compound & symmetry & functional & result \\
\hline
Sc2Ir6P & Fm-3m & DFT-r2SCAN & unit-cell volume 557.3 Å³; number of atoms in the cell 36 \\
CoRuAl₂ & P4/mmm, no. 123 & DFT-PBEsol & cell volume V (Z = 1) 49.28 Å³ \\